Simulation summary

DFT-HSE06 predicts that HfV₆O₁₇ (C2, no. 5) (elements: metals) has a ΔE for the lowest-energy site swap of two unlike atoms of 0.83 eV.

DFT-r2SCAN predicts that Sm₂Pt₃Ge₅ (Ibam, no. 72) has a ΔE for the lowest-energy site swap of two unlike atoms of 1.17 eV.

DFT-r2SCAN predicts that Mg2InTaO6 (R3) (elements: metals) has a ΔE for the lowest-energy site swap of two unlike atoms of 0.41 eV.

DFT-r2SCAN predicts that Pr₄CuS₃ (I4/mmm, no. 139) (remark: another defect is cheaper) has a ΔE for the lowest-energy site swap of two unlike atoms of 6.69 eV.

DFT-r2SCAN gives Mn₃Fe₅ (Cmmm, no. 65) a ΔE for the lowest-energy site swap of two unlike atoms of -0.01 eV.

DFT-PBEsol gives LaCuSi (P63/mmc) (elements: metals) a ΔE for the lowest-energy site swap of two unlike atoms of 0.58 eV.

r²SCAN+rVV10 predicts that Hg₂BeTe₃ (Cc, no. 9) (elements: metals) has a ΔE for the lowest-energy site swap of two unlike atoms of 0.24 eV.

DFT-r2SCAN predicts that wurtzite-derived β-CuGaO₂ has a ΔE for the lowest-energy site swap of two unlike atoms of 0.50 eV.

DFT-r2SCAN gives MnFe₄SiB₂ (C2/m, no. 12) (elements: metals) a ΔE for the lowest-energy site swap of two unlike atoms of -0.03 eV.

DFT-r2SCAN gives Cu2ZnSiSe2S2 (C2) a ΔE for the lowest-energy site swap of two unlike atoms of 0.20 eV.